Computed values

Calculations on the (001) surface plane of LaBi<sub>2</sub>O<sub>4</sub>I (P4/mmm) (terminated by half a plane of I over Bi, from the bulk band edges) with HSE06 yield an E<sub>vac</sub> − E<sub>VBM</sub> of 7.2 eV.
Calculations on the (30-1) surface of LaSc3Te6 (P21/m) with r²SCAN yield an E<sub>vac</sub> − E<sub>VBM</sub> of 5.4 eV.
Calculations on the (010) surface plane of fergusonite lutetium orthoniobate (C2/c) with r²SCAN yield an E<sub>vac</sub> − E<sub>VBM</sub> of 7.9 eV.
With r²SCAN, we obtain for the (001) surface plane of Ti<sub>2</sub>Pt<sub>2</sub>GaSb (I-42d) (terminated by half a plane of Pt over Ti<sub>2</sub>GaSb, from the bulk band edges) an E<sub>vac</sub> − E<sub>VBM</sub> of 4.7 eV.
Calculations on the (11-20) surface plane of NaHS (sodium bisulfide) (R3m) (11.1 Å thick film) with HSE06 yield an E<sub>vac</sub> − E<sub>VBM</sub> of 6.1 eV.
With r²SCAN+U, we obtain for the (010) surface plane of SrV<sub>2</sub>O<sub>5</sub> (Pmmn) (terminated by O over V, O and SrO, from the bulk band edges) an E<sub>vac</sub> − E<sub>VBM</sub> of 5.2 eV.
Calculations on the (0001) surface plane of PdAs<sub>2</sub>O<sub>6</sub> (palladium(II) metaarsenate) (P-31m) (terminated by half a plane of Pd over 3 O, from the bulk band edges) with HSE06 yield an E<sub>vac</sub> − E<sub>VBM</sub> of 6.8 eV.
Calculations on the (110) surface plane of ReO3-type scandium(III) fluoride (terminated by half a plane of F over ScF, from the bulk band edges) with r²SCAN yield an E<sub>vac</sub> − E<sub>VBM</sub> of 11.8 eV.